Computed values

Within WC, PdAuNiSn (P3m1) is found to have a volume of the conventional unit cell of 71.13 Å³, a number of formula units Z of 1 and a volume per atom of 17.78 Å³.

Ni<sub>2</sub>Cu<sub>2</sub>PdSc (Imm2, orthorhombic) was studied in PET-OMat-S (machine-learned potential), where its conventional cell volume (Z = 2) equals 159.7 Å³ and its volume per atom equals 13.31 Å³.

Within MACE-MPA-0+D3(BJ) (machine-learned potential), SnGeTiO<sub>6</sub> (P312, trigonal) is found to have a volume of the conventional unit cell (9 atoms) of 95.81 Å³ and a volume per atom of 10.65 Å³.

CuRu<sub>2</sub>Mo (I4/mmm, tetragonal) was studied in optB86b-vdW, where its conventional cell volume (Z = 2) equals 109.2 Å³.

Within r²SCAN, InZn<sub>2</sub>Ti<sub>2</sub> (Cmmm, orthorhombic) is found to have a cell volume V of 165.4 Å³ and a number of atoms in the cell of 10.

Within GGA-PBEsol, Ga<sub>2</sub>Ca (P6/mmm, hexagonal) is found to have a unit cell volume of 64.06 Å³ and a number of atoms in the cell of 3.

Sc<sub>2</sub>CaSi<sub>2</sub>O<sub>8</sub> (P-3c1, trigonal) was studied in rigid-ion Morse (force field), where its cell volume equals 382.3 Å³, its number of atoms in the cell equals 26 and its volume per atom equals 14.70 Å³.

Within AM05, o-Fe<sub>7</sub>C<sub>3</sub> (Pnma, orthorhombic) is found to have a conventional cell volume (40 atoms) of 345.2 Å³.

RhCo<sub>2</sub>Y<sub>2</sub>Ge (C2/m, monoclinic) was studied in HSE, where its cell volume V equals 194.0 Å³, its number of atoms in the cell equals 12 and its volume per atom equals 16.16 Å³.

Within CHGNet 0.3.0 (machine-learned potential), AgW (Cmmm, orthorhombic) is found to have a cell volume V (Z = 2) of 67.64 Å³ and a volume per atom of 16.91 Å³.

PbAu<sub>4</sub>SiP<sub>2</sub>As<sub>2</sub> (Amm2, orthorhombic) was studied in PET-OMat-S (machine-learned potential), where its cell volume equals 429.7 Å³, its number of atoms in the cell equals 20 and its volume per atom equals 21.48 Å³.

Mo<sub>2</sub>S<sub>2</sub>SeTe (P3m1, trigonal) was studied in DFT-LDA, where its volume of the unit cell equals 114.9 Å³ and its number of formula units Z equals 1.

Within PET-MAD-S 1.6 (machine-learned potential), IrTaGe (P-43m, cubic) is found to have a cell volume (12 atoms) of 227.1 Å³ and a volume per atom of 18.93 Å³.

MgLi<sub>6</sub>Te<sub>4</sub> (Cmcm, orthorhombic) was studied in r²SCAN, where its conventional cell volume equals 1119 Å³ and its number of atoms in the cell equals 44.

Within r²SCAN, ZnHg<sub>2</sub>BeS<sub>4</sub> (P3m1, trigonal) is found to have a volume of the unit cell of 169.6 Å³, a number of formula units Z of 1 and a volume per atom of 21.20 Å³.

Within r²SCAN, AlCu<sub>8</sub>Ge (P2<sub>1</sub>, monoclinic) is found to have a unit cell volume (20 atoms) of 245.0 Å³.

Within r2SCAN+D3(BJ), InCu<sub>2</sub>LuO<sub>4</sub> (P-3m1, trigonal) is found to have a cell volume (8 atoms) of 111.6 Å³ and a volume per atom of 13.94 Å³.

RuO2 (P42/mnm) was studied in HISS, where its unit cell volume (6 atoms) equals 60.92 Å³ and its volume per atom equals 10.15 Å³.

W<sub>5</sub>Al (C2/m, monoclinic) was studied in HSE12s, where its conventional cell volume equals 186.9 Å³ and its number of atoms in the cell equals 12.

Zn<sub>2</sub>Ni<sub>3</sub>W (P4/mmm, tetragonal) was studied in GGA-PBEsol, where its volume of the conventional unit cell equals 71.82 Å³ and its number of atoms in the cell equals 6.

Within r2SCAN+rVV10, AgMg2InTe4 (I-42m) is found to have a cell volume V of 537.8 Å³ and a number of atoms in the cell of 16.

Within PET-MAD-S 1.6 (machine-learned potential), ZnY2Sc (P4/mmm) is found to have a volume of the unit cell of 104.0 Å³ and a number of formula units Z of 1.

zinc-blende CdSe (F-43m, cubic) was studied in revPBE, where its conventional cell volume equals 245.4 Å³ and its number of atoms in the cell equals 8.

Within PET-OMat-S (machine-learned potential), SnCuLi<sub>2</sub> (F-43m, cubic) is found to have a cell volume V of 249.3 Å³, a number of formula units Z of 4 and a volume per atom of 15.58 Å³.